With r2SCAN meta-GGA, we obtain for orthorhombic ordered FeGa0.5Al0.5 [Pmmm] a ρ of 6.67 g/cm^3. With r²SCAN+rVV10, we obtain for a-Al2O3–MgO (75.4 mol% Al2O3, 24.6 mol% MgO) (remark: a learned potential made the glass) a mass density of 3.14 g/cm^3. Calculations on monoclinic Au5Sn [C2/m] with r2SCAN meta-GGA yield a ρ of 16.58 g/cm^3, an avg. NN distance rNN of 2.936 angstrom, a unit cell dimension a of 5.129 angstrom, a b lattice parameter of 8.847 angstrom, a unit-cell parameter c of 5.133 angstrom and a β (conventional cell) of 108.4 °. As measured, Au5Sn (ζ', R32) has a density of 16300 kg/m³. Calculations on IrRhGe4 [P4/mmm] with r2SCAN meta-GGA yield a ρ of 9.460 g/cm^3, an avg. NN distance rNN of 2.553 angstrom, a unit cell dimension a of 4.163 angstrom, a unit-cell parameter c of 5.933 angstrom and a ⟨dNN⟩ (Ge site, 4-fold coordination) of 2.556 angstrom. With r²SCAN+rVV10, we obtain for amorphous Ge16Se75S9 (remark: a learned potential made the glass) a mass density of 3.964 g/cm^3, a Young's modulus E of 11.522 GPa, an average atomic coordination of 2.327, an average bond length of 2.349 angstrom and an energy of formation from the elements of -0.057 eV/atom. With DFT (PBEsol), we obtain for tetragonal CuAu5As [P4/mmm] a ρ of 15.30 g/cm^3 and a DOS at EF of 0.36 per eV per atom. Calculations on KRu4Ga2As2 [I4/mmm] with r²SCAN+rVV10 yield a ρ of 7.74 g/cm^3, a decomposition energy (negative if stable) of 150 meV per atom, an E_coh per atom of 4.69 eV/atom and a DOS at EF of 0.96 per eV per atom. With r²SCAN+rVV10, we obtain for tetragonal Cu8As [I4/mmm] a ρ of 9.09 g/cm^3, a decomposition energy (negative if stable) of 21 meV per atom, an E_coh per atom of 3.99 eV/atom and a DOS at EF of 0.32 per eV per atom.